Calculated properties

platinum (110) on a PZT 50/50 (110) [perovskite (100)] substrate; r2SCAN+rVV10 with HSE06 band edges (remark: this method failed a lab check: a barrier's change between two metals on one substrate); hole Schottky barrier 1.95 eV
Ni3Ga [Pm-3m], (110) surface, ending in half a plane of Ni over NiGa; r2SCAN; magnetic moment within the atomic spheres of the uppermost Ni atoms 0.51 μ_B
tetragonal Ir$_{2}$NbTiY [I$\bar{4}$m2]; LDA; calculated bandgap 0.0 eV
hexagonal Sn$_{3}$VLa [P6$_{3}$/mmc]; r2SCAN; interband ε$_{2}$ at 3 eV 18; interband ε$_{2}$ at 5 eV 8.5
cubic LuLiK$_{2}$Cl$_{6}$ [Fm$\bar{3}$m]; r2SCAN+rVV10; normalized first moment of the occupied Cl 3p projected density of states about the VBM -1.33 eV
tetragonal Rh$_{8}$Ni [I4/mmm]; r2SCAN + spin-orbit coupling; orbital contribution to the Ni magnetic moment with spins oriented along the c axis 0.042 μ_B
antiperovskite BiMg$_{3}$N, conduction-band electrons; HSE06 + spin-orbit coupling; (S²σ/τ)_max at T = 300 K subject to abs(S) ≥ 100 μV/K 5.8 ×10¹⁰ W/(m K² s); (S²σ/τ)_max at T = 600 K subject to abs(S) ≥ 100 μV/K 18 ×10¹⁰ W/(m K² s); (S²σ/τ)_max at T = 900 K subject to abs(S) ≥ 100 μV/K 54 ×10¹⁰ W/(m K² s)
monoclinic Rh$_{2}$PtK$_{2}$O$_{6}$ [C2/m]; r2SCAN; average volume per atom 14 A^3/atom
trigonal Rb$_{2}$TiP$_{2}$O$_{8}$ [P$\bar{3}$]; r2SCAN; effective mass of holes in the a–b plane 10 m_0
orthorhombic GaAlCoY [Cmc2$_{1}$]; HSE06; compression modulus 98 GPa
zirconium (0001)/Bi$_{2}$Al$_{4}$O$_{9}$ (100) interface; r2SCAN+rVV10; shortest nearest-neighbour distance across the interface 2.09 Å; interfacial dipole energy 2.56 eV
orthorhombic CuPtYLa [Amm2]; r2SCAN; E$_{form}$ -0.7 eV per atom